[r2SCAN+U+rVV10] KMgVBr6 (C2/c): principal EFG component V_zz at the K site = -0.81 ×10²¹ V/m², electric field gradient asymmetry η at the potassium nucleus = 0.19, K quadrupolar coupling constant C_Q (absolute value) = 1.19 MHz, maximum potassium nuclear quadrupole resonance (NQR) frequency = 0.596 MHz, principal EFG component V_zz at the Mg site = 0.145 ×10²¹ V/m², electric field gradient asymmetry η at the magnesium nucleus = 0.58
[r2SCAN+U] Cu3TaNbO8 (P1): occupation n_2p per O atom = 5.0, normalized first moment of the occupied O 2p projected density of states about the VBM = -2.88 eV
[DFT (r2SCAN)] HfZrTiNi3PdAs4 (Pm): ħω_p = 0.89 eV, root-mean-square Fermi velocity = 2.16 ×10⁵ m/s, resistivity–mean free path product (ρλ) = 145 ×10⁻¹⁶ Ω m², minimum plasma frequency = 0.69 eV, ω_p,max = 1.02 eV, ρ_0λ along the best axis = 107 ×10⁻¹⁶ Ω m²
[DFT (r2SCAN)] CoPtZn6 (Fmmm): principal EFG component V_zz at the Co site = 6.16 ×10²¹ V/m², electric field gradient asymmetry η at the cobalt nucleus = 0.57, Co quadrupolar coupling constant C_Q (absolute value) = 62.6 MHz, maximum cobalt nuclear quadrupole resonance (NQR) frequency = 13.0 MHz
[r2SCAN+rVV10] Co2Al2S5 (R3m): density ρ = 3.49 g/cm³, ΔE vs. competing phases = 25 meV per atom, cohesive energy per atom = 4.56 eV per atom
[DFT (r2SCAN)] NpZrN2Te (P21/m): convex hull distance ΔE_hull = 0.0 meV per atom, cohesive energy per atom = 6.04 eV per atom, density ρ = 8.16 g/cm³, formation energy per atom including spin-orbit coupling = -1.656 eV per atom
[DFT (r2SCAN)] Y4PSeS2 (P2/m): unscreened Drude plasma energy = 4.65 eV, lowest principal unscreened plasma frequency = 3.91 eV, first (lowest) plasmon energy = 2.34 eV, width of the transparency window above the plasmon = 0.00 eV, quasi-static Q_LSPR (−ε_1/ε_2) at 633 nm = 1.5, α_s (opaque sample) = 40 %
[DFT (r2SCAN)] BaSrNF (R3m): convex hull distance ΔE_hull = 16 meV per atom, cohesive energy per atom = 4.38 eV per atom, density ρ = 5.18 g/cm³
[DFT (r2SCAN)] V5Mo2Rh (I4/mmm): interband contribution to ε_2 at 0.5 eV = 109, interband contribution to ε_2 at 0.75 eV = 81, interband contribution to ε_2 at 1 eV = 58, interband contribution to ε_2 at 1.25 eV = 50, interband contribution to ε_2 at 1.5 eV = 41, interband contribution to ε_2 at 2 eV = 29
[DFT-PBEsol] Zr2TiN3 (Immm): magnetic moment = 0.00 Bohr magnetons per atom
[r2SCAN+rVV10 with HSE06 band edges] cubic GaAs (110)/tetragonal MgSiAs2 (110) heterostructure, lattice match 2 (remark: this method missed its lab check): valence band lineup (GaAs measured from MgSiAs2) = 0.59 eV, conduction band lineup (GaAs measured from MgSiAs2) = 0.14 eV
[HISS] Ti2InN (R3m), (11-20) face, 7.6 Å slab (remark: doubtful: it includes the strain energy of another functional's geometry): surface energy per unit area = 1.86 J m-2
[r2SCAN + SOC] Sr4Al6O12Te (I-43m), electrons: thermopower S with 1e+18 carriers/cm³ at 300 K = -370 μV K⁻¹, thermopower S with 1e+19 carriers/cm³ at 300 K = -182 μV K⁻¹, thermopower S with 1e+20 carriers/cm³ at 300 K = -54 μV K⁻¹
[r2SCAN+rVV10] Ba3SnS5 (I4/mcm): principal EFG component V_zz at the Sn site = -3.54 ×10²¹ V/m², electric field gradient asymmetry η at the tin nucleus = 0.00
[DFT (r2SCAN)] TiPt8 contact to InAlAs2 (001): interface energy per unit area = -0.10 J m-2
[DFT (r2SCAN)] La3Mg3IrIn2 (P-62m), 193Ir Mössbauer spectrum: isomer shift at Ir nuclei with respect to a metallic Ir absorber = 1.97 mm/s
[DFT-PBEsol] TiRhPdCu (Pmmm), Zr substituting for Ti, 1 in 8: D(E) averaged from about 0.4 eV below to about 0.4 eV above E_F = 0.393 states/eV per atom
[DFT (r2SCAN)] RhPd2Pt (P4/mmm): magnetic moment on the rhodium atom = 1.24 Bohr magnetons, magnetic moment on the palladium atom = 0.44 Bohr magnetons, magnetic moment on the platinum atom = 0.25 Bohr magnetons
[DFT (r2SCAN)] YSc4Rh5 (P4/mmm): volume-specific absorption cross-section σ_abs/V of a small sphere in H₂O (400–700 nm) = 23 μm²/μm³, volume-specific absorption cross-section σ_abs/V of a small sphere in H₂O (700–1350 nm) = 5.9 μm²/μm³
[DFT (r2SCAN)] ζ-dimanganese nitride, Cu as a dilute alloying solute (remark: it replaces Mn): heat of solution ΔH_sol at the solubility limit = 1.47 eV, ΔV on adding the solute = -0.6 Å³ per solute atom
[r2SCAN with HSE06 band edges] Na3AsS3 (trisodium trithioarsenite) (P213), S vacancy, under the most favorable growth conditions for the defect: ΔH_f (E_F = E_VBM + E_g/2) = 1.34 eV
[DFT (r2SCAN)] K2Cr4O13 (Pc): electron density-of-states effective mass = 9.4 mₑ, electron effective density of states (Nc) at 300 K = 7.2e+20 cm⁻³, CB1–CB2 separation = 0.00 eV, hole density-of-states effective mass = 26 mₑ, N_v at 300 K = 3.3e+21 cm⁻³, energy separation ΔE to the next valence band = 0.00 eV
[r2SCAN+rVV10] 4H-stannic sulfide (P63mc): percentage change in lattice constant a for a volume change of 1% = 0.09, percent change in lattice parameter c per 1% change in volume = 0.82
[DFT (r2SCAN)] Ti8CN3 (Cmmm): shear modulus G = 131 GPa, modulus of elasticity in tension = 325 GPa